Calculated properties

formula, symmetry, method, spin contribution to the total magnetic moment with SOC [μB per formula unit]
Ba6N3Te, P21/m, r2SCAN+rVV10, 0.32
orthorhombic La5Au2O2, "Fmmm, orthorhombic", r2SCAN+rVV10, 0.59
tetragonal Ni2PtAl, "I-4m2, tetragonal", DFT (r2SCAN), 0.95
K3Ir2O6, R-3, DFT (r2SCAN), 0.70
trigonal GaCr3Te6, "P3m1, trigonal", r2SCAN+rVV10, 9.08